DFT results

According to DFT (r2SCAN), AgCu2MnSe4 (space group I-42m) has a silver site moment of -0.12 μB, a copper site moment of -0.29 μB, a manganese site moment of 3.59 μB and a selenium site moment of -0.19 μB.

According to DFT (r2SCAN), VCoPt₁₄ (space group P4/mmm) has a vanadium site moment of -1.25 μB and a cobalt site moment of 2.30 μB.

According to DFT (r2SCAN), MgFe₄P₁₂ (space group Im3̄) has a magnesium site moment of -0.04 μB.

According to DFT (r2SCAN), Na₄Pu₃VS₈ (space group R3̄m) has a plutonium site moment of 4.57 μB and a vanadium site moment of 2.36 μB.

At the DFT (r2SCAN) level, ScZr2Co3 (space group P4/mmm) shows a scandium site moment of -0.29 μB and a zirconium site moment of -0.27 μB.

According to DFT (r2SCAN), K3In3RuO8 (space group R-3m) has a ruthenium site moment of 1.25 μB.

At the DFT (r2SCAN) level, La3NiAg (space group C2/m) shows a nickel site moment of 0.04 μB.

At the r2SCAN+rVV10 level, K₃CrNp₃S₈ (space group R3̄m) shows a chromium site moment of 2.98 μB and a neptunium site moment of 3.40 μB.

According to DFT (r2SCAN), Mn₂Pu₅S₁₂ (space group C2/m) has a manganese site moment of 3.38 μB.

According to DFT (r2SCAN), Co3Si (space group Pm-3m) has a cobalt site moment of 1.57 μB and a silicon site moment of -0.06 μB.

According to DFT (r2SCAN), CaNi₂Pd (space group R3̄m) has a nickel site moment of 0.57 μB.

According to DFT (r2SCAN), CoNiCu (space group P4/nmm) has a cobalt site moment of 1.98 μB and a nickel site moment of 0.61 μB.

According to DFT (r2SCAN), La₃SnO₃ (space group C2/m) has a tin site moment of 0.13 μB.

At the r2SCAN+U level, VSb₂F₈ (space group C2/c) shows a vanadium site moment of 2.27 μB.

At the DFT (r2SCAN) level, YTaGe (space group P4/nmm) shows an yttrium site moment of 0.22 μB and a tantalum site moment of 0.05 μB.

According to r2SCAN+rVV10, CuReCl6 (space group C2/m) has a copper site moment of -0.45 μB and a rhenium site moment of 1.67 μB.